## CaMg2As2 in P-3m1
r2SCAN results
rms deviation of magnesium atoms from their equilibrium positions along one axis at 0 K: 5.7 pm
rms deviation of magnesium atoms from their equilibrium positions along one axis at 300 K: 9.7 pm
rms deviation of calcium atoms from their equilibrium positions along one axis at 0 K: 5.4 pm
rms deviation of calcium atoms from their equilibrium positions along one axis at 300 K: 10.2 pm
rms deviation of arsenic atoms from their equilibrium positions along one axis at 0 K: 4.2 pm
rms deviation of arsenic atoms from their equilibrium positions along one axis at 300 K: 8.6 pm

## ErBiSe3 in P21/m
r2SCAN results
rms deviation of selenium atoms from their equilibrium positions along one axis at 0 K: 4.5 pm
rms deviation of selenium atoms from their equilibrium positions along one axis at 300 K: 11.3 pm
rms deviation of erbium atoms from their equilibrium positions along one axis at 0 K: 3.7 pm
rms deviation of erbium atoms from their equilibrium positions along one axis at 300 K: 10.6 pm
rms deviation of bismuth atoms from their equilibrium positions along one axis at 0 K: 3.8 pm
rms deviation of bismuth atoms from their equilibrium positions along one axis at 300 K: 12.5 pm

## wurtz-stannite Ag2CdGeS4
r2SCAN results
rms deviation of cadmium atoms from their equilibrium positions along one axis at 0 K: 4.9 pm
rms deviation of cadmium atoms from their equilibrium positions along one axis at 300 K: 14.4 pm

## β-Ga2O3 in C2/m
r2SCAN results
rms deviation of oxygen atoms from their equilibrium positions along one axis at 0 K: 5.2 pm
rms deviation of oxygen atoms from their equilibrium positions along one axis at 300 K: 7.2 pm
rms deviation of gallium atoms from their equilibrium positions along one axis at 0 K: 3.6 pm
rms deviation of gallium atoms from their equilibrium positions along one axis at 300 K: 6.3 pm